Computed values

formula & symmetry & system & method & remark & result & expt. \\
\hline
CsSc2ThTe2 (cesium scandium thorium telluride) & P4mm & - & r²SCAN & - & density 6.07 g/cm³; energy above competing phases 115 meV/atom; cohesive energy 4.09 eV/atom; states at Fermi level 0.38 per eV per atom & - \\
Nb-Mo compound Nb5Mo3 & P4/mmm & (110) facet, 4.5 Å film & r²SCAN & - & surface energy 2.62 J/m2 & - \\
Ti6O(0001) on top of LuIr2(111) & - & - & r2SCAN+rVV10 & - & work of separation 5.95 J/m²; shortest distance across 2.55 Å; contact potential -1.06 eV & - \\
Li3SbS4 & I4/mmm & - & r²SCAN & - & density 3.189 g/cm³; mean distance to the nearest neighbour 2.521 Å; lattice constant a 5.221 Å; lattice constant c 10.35 Å; mean distance from the S site to its first shell of neighbours 2.589 Å & - \\
C3H16N6O2S3 & C2/c & - & r2SCAN+rVV10 & - & field gradient Vzz (O) -13.5 ×10²¹ V/m²; field gradient's asymmetry (O) 0.82; quadrupole coupling size (O) 8.38 MHz; highest NQR line (O) 2.28 MHz & - \\
Ba-Cu-Zn compound Ba2CuZn2 & C2/m & - & r²SCAN & metallic, and in good metals electrons carry most of the heat & bulk over shear modulus 3.23; longitudinal sound speed 2.65 km/s; transverse sound speed 1.24 km/s; mean sound speed 1.39 km/s; Debye temperature 133 K; minimum lattice thermal conductivity 0.29 W/(m K) & - \\
Rb4Hf2O2F10 & Immm & - & HSE06 & - & theoretical band gap 6.32 eV & - \\
Hf2GaGe & P21/m & - & r²SCAN & - & quadrupole coupling size (Ge) 18.8 MHz; highest NQR line (Ge) 3.05 MHz & - \\
Ru-Cu compound RuCu8 & I4/mmm & at 12 GPa & PET-MAD-S 1.6 (machine-learned potential) & without LO-TO splitting & highest zone-center phonon 266 cm-1 & - \\
MgO (magnesium oxide) & R3m & - & MACE-MPA-0 (machine-learned potential) & - & formation energy -2.76 eV/atom & MgO (periclase, Fm-3m): formation enthalpy -601.7 kJ/mol (298 K, coarse crystals) \\
CsS3 & P-1 & - & r2SCAN+rVV10 shifted to the HSE06 gap & - & refractive index at 589 nm (at 18° from c) 1.95; refractive index at 589 nm (at 21° from a) 2.42; refractive index at 589 nm (at 12° from b) 2.51 & - \\
KSrSb (potassium strontium antimonide) & P6_3/mmc & (10-10) facet, 10.0 Å film & SCAN+rVV10 & - & work function 3.64 eV & - \\
Pd-Ag-Al-Ga compound Pd4Ag2AlGa & Pmmm & 1 + 1 superlattice & r2SCAN+D3(BJ)-ATM & - & density of states within about 0.4 eV of the Fermi level 0.278 states/eV per atom & - \\
Ta2LaO5N & P1 & - & r²SCAN & - & energy above hull 37 meV/atom; cohesive energy 7.35 eV/atom; density 8.37 g/cm³; formation energy with spin-orbit coupling -3.034 eV/atom & - \\
beta-PbO & - & native lead interstitial (Pb_i), in the growth that favours it most & r2SCAN+rVV10 with HSE06 band edges & further charges may be stable & formation energy with Fermi level in mid gap 2.63 eV & - \\
LuCdSn2 & P4/nmm & - & PET-OMAD-S (machine-learned potential) & - & elastic constant C44 30.07 GPa; Poisson's ratio (Hill average) 0.325; longitudinal speed of sound in a polycrystal 3.294 km/s; transverse speed of sound in a polycrystal 1.677 km/s; elastic Debye temperature 195.6 K & - \\
Th3PaC4 & Cmmm & - & r²SCAN & - & shear modulus 81 GPa; Young's modulus 205 GPa & - \\
Ga2BaB2O7 & Cmcm & hole-type charge carriers & HSE06+SOC & - & Seebeck coefficient at 300 K (doping 1e+18 per cm³) 737 μV/K; Seebeck coefficient at 300 K (doping 1e+19 per cm³) 539 μV/K; Seebeck coefficient at 300 K (doping 1e+20 per cm³) 341 μV/K; Seebeck coefficient at 300 K (doping 1e+21 per cm³) 145 μV/K & - \\
Na2CeMnCl8 (sodium cerium manganese chloride) & P2/m & - & r2SCAN+U+rVV10 & - & magnetisation 0.19 T & - \\
KMgF3(110) on top of Ge(110), coincidence cell 2 & - & - & r2SCAN+rVV10 & - & work of separation 0.673 J/m²; shortest distance across 2.11 Å; interface dipole -1.35 eV & - \\
C16H12FeO2Se & P-1 & - & r2SCAN+rVV10 & - & mean Bader basin volume (Fe) 9.6 Å³; mean Bader basin volume (H) 6.7 Å³; mean Bader basin volume (C) 11.2 Å³; mean Bader basin volume (O) 20.0 Å³; mean Bader basin volume (Se) 31.3 Å³ & - \\
GaCu2BO4 & I-4 & - & r²SCAN & - & magnetic moment 0.00 μB/atom & - \\
BaUNpS6 (barium uranium neptunium sulfide) & P-31c & - & r2SCAN+rVV10 & - & theoretical band gap 0.98 eV & - \\
Cd4BeS5 & I-4 & interstitial S & r2SCAN with HSE06 band edges & - & unpaired electrons (charge +2) 0.00; unpaired electrons (charge +1) 1; unpaired electrons (charge 0) 0.00 & - \\
Zr-Co-In compound Zr11Co4In9 & Cmmm & - & r²SCAN & - & electrons per atom (filled shells, In 5p) 2.3; band centre from the Fermi level (filled shells, In 5p) -2.83 eV & - \\
Zn2SbTi3O8 & R-3m & +2% biaxial strain in the (10-10) plane & PBEsol+DMFT & - & largest lasting moment of a d shell in the paramagnet 0.341 μB; largest instantaneous moment of a d shell 1.337 μB; mass enhancement of the quasiparticles 1.575 & - \\
Ti6Co7 & R-3m & - & MACE-MPA-0 (machine-learned potential) & - & lowest optical phonon at the zone centre (negative if imaginary) 83.10 cm⁻¹ & - \\
La4CS3 & P2/c & - & r²SCAN & - & elastic constant (C46) 20.0 GPa & - \\
AlN (aluminum nitride) & - & at 300 K & r²SCAN & - & lattice thermal conductivity 340 W/(m K); isotopically pure lattice thermal conductivity 340 W/(m K); lattice thermal conductivity in 100 nm grains 100 W/(m K); lattice thermal diffusivity 140 mm²/s; isochoric heat capacity 2.39 MJ/(m³ K); heat capacity weighted anharmonic linewidth percent of frequency 0.19 & thermal conductivity 180 W/(m K) (substrate ceramic) \\
CdAlCrO4 (cadmium aluminum chromium oxide) & P4_122 & - & r2SCAN+U & - & volume 10.9 Å³/atom & - \\
Bi2Cs3Br9 perovskite & - & - & r2SCAN shifted to the HSE06 gap+SOC & - & refractive index at long wavelengths 2.13; electronic permittivity 4.52; refractive index at 589 nm 2.37; birefringence at long wavelengths 0.002; birefringence at 589 nm 0.016; onset of direct absorption at 1 per μm 2.42 eV & - \\
Bi & Pmmn & - & r2SCAN+rVV10 & - & reflectance (450 nm) 86 %; reflectance (550 nm) 86 %; reflectance (633 nm) 85 %; reflectance (650 nm) 85 % & - \\